Calculated properties

When V6Cr3Mn [P21/m] is calculated with r2SCAN, the calculated E$_{gap}$ is 0.00 eV. When Ba$_{2}$HgTe$_{2}$F$_{2}$ [P$\bar{4}$m2, No. 115] is calculated with PBE0, the calculated E$_{gap}$ is 2.56 eV.